According to r²SCAN+rVV10, lithium arsenide (Li3As) (P63/mmc) has a unit cell volume of 126.6 Å³ and a number of atoms in the cell of 8.
At the r²SCAN+rVV10 level, KSbS2 (C2/c) shows a unit cell volume of 458.1 Å³ and a number of atoms in the cell of 16.
According to r²SCAN+rVV10, Y6WO12 (R-3) has a unit-cell volume (hexagonal axes, 57 atoms) of 763.2 Å³ and a volume per atom of 13.39 Å³.
According to r²SCAN, hcp Au has a cell volume (2 atoms) of 35.13 Å³.
According to r²SCANh, CaCu5-type LaNi5 has a unit-cell volume (Z = 1) of 84.00 Å³.
According to PET-OMAD-S (machine-learned potential), zinc lead sulfide (ZnPb3S4) (P-1) has a volume of the conventional unit cell of 185.8 Å³, a number of formula units Z of 1 and a volume per atom of 23.23 Å³.
According to PBEsol, the Pt-Au compound Pt3Au (Pm-3m) has a cell volume of 61.88 Å³ and a number of formula units Z of 1.
At the r²SCAN+rVV10 level, vanadium iron aluminum silicide (VFe4AlSi2) (R-3m) shows a cell volume (hexagonal axes) of 254.6 Å³, a number of formula units Z of 3 and a volume per atom of 10.61 Å³.